DFT results

| Formula | Space group | Functional | Density of states within about 0.4 eV of the Fermi level [states/eV per atom] |
|---|---|---|---|
| In₂PdRh | P4/mmm, no. 123 | r2SCAN meta-GGA | 0.416 |